compound; symmetry; system; functional; result
Pd5Ni4; C2/m; -; PBEsol+DMFT; "largest lasting magnetic moment of any d shell in the paramagnetic regime 0.661 μ_B; largest equal-time local magnetic moment of any d shell 1.052 μ_B; quasi-particle mass in units of the bare band mass 2.467"
ZnSiO₃ ilmenite; -; Ni incorporated on the Zn sublattice, 1/8 substitution; PBEsol+DMFT; "largest lasting magnetic moment of any d shell in the paramagnetic regime 1.888 μ_B; largest equal-time local magnetic moment of any d shell 1.917 μ_B"
AlFeSc; Amm2, orthorhombic; neutral Sc vacancy (next to 5 Al, 7 Fe and 4 Sc), 36-atom simulation cell; PBEsol+DMFT; "largest lasting magnetic moment of any d shell in the paramagnetic regime 1.401 μ_B; largest equal-time local magnetic moment of any d shell 2.189 μ_B"
NbZrAs₂; P6₃mc, hexagonal; -; PBEsol+DMFT; "largest lasting magnetic moment of any d shell in the paramagnetic regime 0.178 μ_B; largest equal-time local magnetic moment of any d shell 1.773 μ_B; quasi-particle mass in units of the bare band mass 1.108"
CoAuS₂; R3̄m, rhombohedral; (101̄0) slab, film thickness 5.7 Å; PBEsol+DMFT; "largest lasting magnetic moment of any d shell in the paramagnetic regime 0.349 μ_B; largest equal-time local magnetic moment of any d shell 1.428 μ_B; quasi-particle mass in units of the bare band mass 1.374"
AlFeHf₂; P4/mmm, tetragonal; -; PBEsol+DMFT; "largest lasting magnetic moment of any d shell in the paramagnetic regime 0.892 μ_B; largest equal-time local magnetic moment of any d shell 1.859 μ_B; quasi-particle mass in units of the bare band mass 2.047"
AgFeO₄; I4̄, tetragonal; biaxial ε∥ = +0.8%, (100) plane; PBEsol+DMFT; "largest lasting magnetic moment of any d shell in the paramagnetic regime 0.854 μ_B; largest equal-time local magnetic moment of any d shell 1.881 μ_B"
Mn₃HgSeTe₃; P3m1, trigonal; lattice parameters set to HgZn₃SeTe₃ values; PBEsol+DMFT; "largest lasting magnetic moment of any d shell in the paramagnetic regime 4.803 μ_B; largest equal-time local magnetic moment of any d shell 4.824 μ_B"